First-principles data

Q: What does r2SCAN meta-GGA give for NbCo7 (space group Fm-3m, #225)?
A: The unit-cell volume (Z = 4) is 369.4 Å³.

Task: estimate the r2SCAN meta-GGA result for MgHgSe2 (space group R3m, #160).
Answer: cell volume (hexagonal axes, 12 atoms) 334.4 Å³

Q: What does r2SCAN+rVV10 give for PbTiO4 (space group Cmm2)?
A: The unit cell volume is 145.9 Å³ and the number of atoms in the cell is 12.

Task: estimate the HSE06 hybrid DFT result for Sr2AgCuS4 (space group C2/m, #12).
Answer: volume of the unit cell 385.4 Å³, number of atoms in the cell 16 and volume per atom 24.09 Å³

Q: What does DFT-LDA give for CsTa3Te3 (space group P2_1/m, #11)?
A: The volume of the conventional unit cell is 403.6 Å³ and the number of formula units Z is 2.

Q: What does Stillinger-Weber (force field) give for Hg4ZnCd5S6Te4 (space group Cm, #8)?
A: The cell volume is 1107 Å³, the number of atoms in the cell is 40 and the volume per atom is 27.66 Å³.

Task: estimate the PET-OMat-S (machine-learned potential) result for In4P2NSb (space group Pmm2, #25).
Answer: volume of the unit cell (8 atoms) 202.7 Å³

Task: estimate the r2SCAN+rVV10 result for RbLaPuBr6 (space group P-31c, #163).
Answer: unit-cell volume (Z = 2) 718.0 Å³ and volume per atom 39.89 Å³

Q: What does SevenNet-0 (machine-learned potential) give for rhombohedral Sb (space group R-3m, #166)?
A: The conventional cell volume (hexagonal axes, 6 atoms) is 192.5 Å³ and the volume per atom is 32.08 Å³.

Q: What does HSE06 hybrid DFT give for Ag3Si (space group C2/m)?
A: The cell volume is 271.0 Å³ and the number of atoms in the cell is 16.

Q: What does rVV10 give for C11H24Cl6Tl2Te2 (space group P-1, #2)?
A: The volume of the conventional unit cell (90 atoms) is 1211 Å³.

Task: estimate the r2SCAN meta-GGA result for SrTiGeO5 (space group P2_1/c, #14).
Answer: unit cell volume 409.3 Å³, number of formula units Z 4 and volume per atom 12.79 Å³

Task: estimate the r2SCAN meta-GGA result for AgSc(CO3)2 (space group P6_3/m, #176).
Answer: unit cell volume 232.4 Å³ and number of formula units Z 2

Task: estimate the SevenNet-0 (machine-learned potential) result for columbite TiO2.
Answer: volume of the conventional unit cell (12 atoms) 126.0 Å³ and volume per atom 10.50 Å³

Q: What does r2SCAN meta-GGA give for Rh2Pt4GeSi (space group Cm, #8)?
A: The cell volume V (16 atoms) is 232.8 Å³.

Q: What does DFT-LDA give for Zn5In2S8 (space group I-4m2)?
A: The volume of the conventional unit cell is 611.4 Å³ and the number of atoms in the cell is 30.

Task: estimate the r2SCAN meta-GGA result for TiNbB2 (space group Amm2, #38).
Answer: volume of the conventional unit cell (Z = 2) 87.92 Å³ and volume per atom 10.99 Å³

Task: estimate the r2SCAN meta-GGA result for HfPbO4 (space group I41/a).
Answer: conventional cell volume 288.4 Å³ and number of formula units Z 4

Task: estimate the PET-MAD-S 1.6 (machine-learned potential) result for Pt5InP (space group P4/mmm).
Answer: volume of the unit cell (Z = 1) 110.5 Å³ and volume per atom 15.79 Å³

Task: estimate the optB88-vdW result for ThOTe (space group P4/nmm).
Answer: cell volume 131.9 Å³, number of formula units Z 2 and volume per atom 21.98 Å³

Q: What does GGA-PBE give for hexagonal InN?
A: The unit-cell volume (4 atoms) is 63.95 Å³.

Q: What does GGA-PBEsol give for Na2SrPbBr6 (space group R3, #146)?
A: The volume of the conventional unit cell (hexagonal axes) is 986.9 Å³, the number of formula units Z is 3 and the volume per atom is 32.90 Å³.

Q: What does r2SCAN meta-GGA give for YbLuCd2 (space group Fm-3m, #225)?
A: The unit cell volume (16 atoms) is 401.8 Å³.

Task: estimate the r2SCAN+rVV10 result for C6H8Cl2N2Ni (space group P2/c, #13).
Answer: volume of the conventional unit cell 406.8 Å³, number of atoms in the cell 38 and volume per atom 10.71 Å³